Crystal & Space group & System & Method & Remark & Surface formation energy [J m⁻²] \\
\hline
YOF(100) & P2$_1$/c & outermost layer F, subsurface Y & DFT (r2SCAN) & - & 0.86 \\
SnTi$_2$CaO$_6$(100) & Amm2 & - & DFT (r2SCAN) & - & 0.96 \\
KTlBiF6 & Pmmm & (031) surface & DFT (r2SCAN) & - & 0.25 \\
Pt$_3$IrGe$_4$(016) & P2$_1$/m & - & DFT (r2SCAN) & perhaps lowered by a distortion & 1.36 \\
Al$_3$Te$_5$(20-1) & P2$_1$/c & - & DFT (r2SCAN) & - & 0.31 \\
Bi$_2$Ti(111) & Fddd & outermost layer Bi, subsurface 2 Bi & DFT (r2SCAN) & - & 0.59 \\
Mn(110) & I-43m & outermost layer 2 Mn, subsurface 2 Mn and Mn & DFT (r2SCAN) & - & 1.60 \\
GaReSi(103) & P4/nmm & - & DFT (r2SCAN) & - & 2.15 \\
Zn$_3$Be$_{12}$Cu$_8$Zr$_2$Sc$_4$(001) & I4/mmm & - & DFT (r2SCAN) & - & 1.83 \\
AgMgCl$_3$(11-20) & R-3 & 13.0 Å film & PET-MAD-S 1.6 (machine-learned potential) & - & 0.25 \\
Mn4B2S6O25 & P-3 & (10-11) surface, ending in O (out of MnO3) over half a plane of O, S, MnO2 (out of MnO3) and O & r2SCAN+U & - & 0.42 \\
Ni$_4$Ti$_2$HfSb$_4$(101) & I-42m & outermost layer half a layer of Sb, subsurface Ni & DFT (r2SCAN) & - & 1.62 \\
Mo$_3$W$_5$(10-10) & R32 & 8.2 Å film & r2SCAN+SOC & doubtful: it includes the strain energy of another functional's geometry & 3.62 \\
HgAg$_2$GeSeS$_3$(11-1) & Cm & - & DFT (r2SCAN) & - & 0.32 \\
AlGa$_2$AgLa(100) & I-4m2 & 4.3 Å film & DFT-PBEsol & - & 1.30 \\
ZrTaC2 & P4/nmm & (100) surface, 8.0 Å film & DFT (r2SCAN) & - & 3.30 \\
Ta$_4$C$_3$(001) & P4$_1$22 & - & DFT (r2SCAN) & - & 2.06 \\
TiCeGe(100) & P4/nmm & 4.0 Å film & DFT (r2SCAN) & doubtful: the cell isn't fully relaxed & 1.32 \\
ZnAuSrSi$_2$(100) & I-4m2 & 4.3 Å film & N12 & doubtful: it includes the strain energy of another functional's geometry & 1.00 \\
Be$_3$Ru(101) & Pmma & - & DFT (r2SCAN) & may be polar & 2.63 \\
Be$_2$Ni$_2$P(01-11) & P-3m1 & no spin & DFT (r2SCAN) & - & 0.96 \\
monoclinic perovskite ScBiO$_3$(111) & - & outermost layer half a layer of O, subsurface Bi & DFT (r2SCAN) & - & 0.76 \\
langasite-type TaGa$_3$Ca$_3$Si$_2$O$_{14}$(10-10) & - & outermost layer O, subsurface Ca & DFT (r2SCAN) & - & 1.05 \\
In$_4$CuLi(103) & I4/mcm & - & DFT (r2SCAN) & - & 0.55 \\
V$_2$MnBaK$_2$O$_8$(0001) & P-3m1 & - & DFT (r2SCAN) & - & 0.70 \\
Sn$_2$HgMgP$_4$(101) & I-4 & - & r2SCAN+rVV10 & may be polar & 0.88 \\
PdPtLa$_2$(11-20) & R-3m & 4.2 Å film & r2SCAN+SOC & doubtful: it includes the strain energy of another functional's geometry & 0.97 \\
Mn3SbAs & P3m1 & (10-10) surface & r2SCAN+rVV10 & perhaps lowered by a distortion & 0.89 \\
ZnPtHf(010) & Cmcm & - & DFT (r2SCAN) & - & 1.74 \\
Rh2O3 & Pbcn & (001) surface, ending in half a plane of O over O and Rh & DFT (r2SCAN) & - & 1.90 \\
Pd$_6$ScSi$_4$(30-31) & P-6m2 & - & DFT (r2SCAN) & - & 1.45 \\
Ti$_3$CN$_2$(110) & Cmcm & 8.0 Å film & rVV10 & doubtful: it includes the strain energy of another functional's geometry & 2.30 \\